Simulation summary

- orthorhombic CaCo2AsN [Cmcm]: r²SCAN cobalt 3d occupation number per atom 7.7, occupied Co 3d band center relative to the Fermi level -2.72 eV, arsenic 4s occupation number per atom 1.6, occupied As 4s band center relative to the Fermi level -12.54 eV, arsenic 4p occupation number per atom 4.0, occupied As 4p band center relative to the Fermi level -4.75 eV
- trigonal CaMgPt2Si2 [P-3m1]: r²SCAN formation energy per atom -0.91 eV/atom
- tetragonal Rh4Zn [I4/m]: r²SCAN mean Bader atomic volume of rhodium 14.5 Å^3, mean Bader atomic volume of zinc 10.4 Å^3
- tetragonal LaRu2GeP [I4mm], neutral native lanthanum interstitial, 25-atom supercell: r²SCAN density of states within about 0.4 eV of the Fermi energy 0.376 states/eV per atom
- orthorhombic germanium monosulfide [Imm2]: r²SCAN+rVV10 and r²SCAN frequency of the strongest IR mode 224 cm⁻¹, highest infrared intensity among the vibrational modes 331 km/mol, sum of IR intensities 771 km/mol, maximum polar LO phonon wavenumber 339 cm⁻¹
- triclinic Dy12Ge5S28 [P1]: r²SCANh (remark: 4f moments left out) net spin moment 0.00 μB/atom
- triclinic C18H10F4I2OS [P-1]: r²SCAN+rVV10 calculated direct gap Eg^dir 3.37 eV, calculated fundamental gap including spin–orbit effects 3.29 eV
- Ca2Cd3ZnO6 [C2]: MACE-MPA-0 (machine-learned potential) G_VRH 15.94 GPa, aggregate Young's modulus Y (VRH) 44.58 GPa, Poisson's ratio νH in the Hill approximation 0.398, longitudinal sound speed in the polycrystalline material 4.869 km/s, polycrystalline shear wave velocity 2.002 km/s, Debye temperature (elastic) 247.9 K